| compound | symmetry | system | method | lowest zone-center optical phonon frequency (negative if imaginary) [1/cm] |
|---|---|---|---|---|
| LiYNiSi | F-43m | using the LiYPdSi cell parameters | r2SCAN | 116.5 |